DFT results

[PBE+U] CuV4O11 in Cm, No. 8: volume of the unit cell = 394.2 Å³, number of formula units Z = 2, volume per atom = 12.32 Å³
[r²SCAN+U] Co2O(PO4) in P4122: volume of the unit cell (32 atoms) = 348.2 Å³